When La₂Zn₃In₅ (Ibam) is calculated with r²SCAN, the volume per atom is 23.8 Å3/atom.
When Y₁₁Ir₄In₉ (Cmmm) is calculated with r²SCAN, the unscreened plasma frequency is 3.07 eV, the Fermi-surface rms average of vF is 4.06 ×10⁵ m/s, the bulk resistivity × electron mean free path is 25.2 ×10⁻¹⁶ Ω m², the smallest principal plasma frequency is 1.56 eV, the maximum plasma frequency is 4.60 eV and the figure of merit ρλ along the optimal transport axis is 12.9 ×10⁻¹⁶ Ω m².